First-principles data

Crystal & Space group & Case & Method & Vacancy-induced change in total magnetic moment [μ_B] \\
\hline
Hg$_2$Cd$_2$TeSe$_3$ & C2 & neutral Hg monovacancy (V$_{Hg}$) & r2SCAN+rVV10 & 0.00 \\
MgIn2N2 & R-3m & neutral N vacancy & r2SCAN+rVV10 & 0.00 \\
Os$_3$Ga$_2$As$_5$ & I$\bar{4}$3m & neutral Ga monovacancy (V$_{Ga}$) & r²SCAN & 0.00 \\
Sr9Sn3O2 & P-3m1 & neutral Sr vacancy & r²SCAN & 0.01 \\
pyrite-type magnesium ditelluride & - & neutral Mg monovacancy (V$_{Mg}$) & r²SCAN & 0.00 \\
CaNi6InN2 & Fm-3m & neutral N vacancy & r²SCAN & 0.00 \\
NaCa$_{12}$BiSn$_4$Te$_{18}$ & P4/mmm & neutral Ca monovacancy (V$_{Ca}$) & r²SCAN & 0.00 \\
LiFeAs$_2$O$_7$ & C2 & neutral O monovacancy (V$_{O}$) & r2SCAN+U & 0.00 \\